Calculated properties

An atomically thin sheet of VSn$_4$S$_{10}$ in C2/m, #12 (1 layer thick) was studied in DFT-LDA, where its largest local spin magnetic moment μ$_{spin}$ equals 0.938 Bohr magnetons.